First-principles data

orthorhombic zirconium titanium oxide ZrTi3O8 [C222, #21] | DFT-PBEsol | cell volume V: 289.5 Å³ | number of formula units Z: 2
monoclinic Ta-Nb-Ga compound TaNbGa2 [Pm, #6] | r2SCAN+SOC | cell volume V (4 atoms): 65.27 Å³ | volume per atom: 16.32 Å³
orthorhombic Si4As2S11 [Amm2, #38] | DFT-r2SCAN | cell volume V (Z = 2): 1014 Å³
Ag2AuIn [P4/mmm] | SCAN+rVV10 | cell volume V (Z = 1): 71.16 Å³
hexagonal tantalum niobium carbide TaNb2C3 [P-6m2, #187] | SevenNet-l3i5 (machine-learned potential) | cell volume V (Z = 2): 160.2 Å³
monoclinic barium copper oxide BaCu2O4 [C2/m, #12] | DFT-r2SCAN | cell volume V (Z = 6): 659.4 Å³ | volume per atom: 15.70 Å³
monoclinic Ta-Ni compound TaNi5 [P2/m, #10] | DFT-PBEsol | cell volume V: 68.39 Å³ | number of atoms in the cell: 6
rhombohedral trilithium heptaphosphide [R3c, #161] | DFT-r2SCAN | cell volume V (hexagonal axes, Z = 6): 1412 Å³
tetragonal Nb-Ru-Al compound NbRu2Al [P4/mmm, #123] | DFT-PBE | cell volume V: 59.27 Å³ | number of atoms in the cell: 4
cubic Lu-Mg-Rh-Pt compound LuMgRhPt [F-43m, #216] | DFT-PBEsol | cell volume V: 270.7 Å³ | number of atoms in the cell: 16
SrTcO3 [Pnma] | DFT-PBEsol | cell volume V (20 atoms): 241.2 Å³
marcasite ferrous disulfide | PET-OMat-S (machine-learned potential) | cell volume V: 81.39 Å³ | number of formula units Z: 2
orthorhombic Y-Sc-Ru compound Y5ScRu6 [Immm, #71] | DFT-r2SCAN | cell volume V: 454.8 Å³ | number of formula units Z: 2
Ti6N5 [C2/m] | r2SCAN+rVV10 | cell volume V (Z = 2): 225.5 Å³
VICl [C2/m] | r2SCAN+U+rVV10 | cell volume V (Z = 4): 339.7 Å³
Cd2Mn2SeTe3 [Cm] | SevenNet-0+D3(BJ) (machine-learned potential) | cell volume V: 494.9 Å³ | number of formula units Z: 2 | volume per atom: 30.93 Å³
rhombohedral W-Mo compound W4Mo [R-3m, #166] | DFT-r2SCAN | cell volume V (hexagonal axes): 237.8 Å³ | number of formula units Z: 3
monoclinic Li4Ge4TaNb3O20 [Pm, #6] | DFT-PBE | cell volume V: 404.2 Å³ | number of atoms in the cell: 32
orthorhombic niobium titanium germanide NbTiGe2 [Cmmm, #65] | DFT-PBE | cell volume V (Z = 2): 133.0 Å³ | volume per atom: 16.63 Å³
monoclinic C10H12O4 [P2_1, #4] | r2SCAN+rVV10 | cell volume V: 439.4 Å³ | number of formula units Z: 2
La2Ir3ZnSb4 [P-4m2] | DFT-r2SCAN | cell volume V: 222.6 Å³ | number of formula units Z: 1
rhombohedral NaH3F4 [R-3c, #167] | DFT-r2SCAN | cell volume V (hexagonal axes, 48 atoms): 473.8 Å³
CaCuSn [Imm2] | DFT-r2SCAN | cell volume V: 796.7 Å³ | number of formula units Z: 12
Si2TeS3 [C2] | PET-MAD-S 1.6+D3(BJ) (machine-learned potential) | cell volume V: 296.2 Å³ | number of formula units Z: 2